First-principles data

r2SCAN with HSE06 band edges gives N(Si) in calcium magnesium silicide in #62 (optimal growth conditions for forming the defect) a formation energy E_f of the defect with charge +1 for a Fermi level at the top of the valence band of 1.72 eV, a formation energy E_f of the defect with charge 0 for a Fermi level at the top of the valence band of 1.80 eV and a formation energy E_f of the defect with charge -1 for a Fermi level at the top of the valence band of 2.36 eV.
r2SCAN+rVV10 predicts that Ba10Sb4O3 in #139 has a DOS(E_F) of 0.42 per eV per atom.
HSE06 gives V(O) in aluminum-silicon-oxygen glass (25 at.% Al, 12.5 at.% Si and 62.5 at.% O) (site average) (remark: this method failed its lab check; a learned potential made the glass; HSE06 spreads holes too much in silica) a double acceptor level (-1/-2) above E_v of 5.21 eV, a double acceptor level (-1/-2) below E_c of 0.52 eV, a transition level (+2/0) above E_v of 3.40 eV, a transition level (+2/0) below E_c of 2.33 eV, a transition level (0/-2) above E_v of 5.32 eV and a transition level (0/-2) below E_c of 0.42 eV.
HSE06 gives the inner-shell 4f7/2 electrons of Pb atoms in galena (lead(II) sulfide) in #225 a binding energy relative to the valence band maximum of 136.09 eV.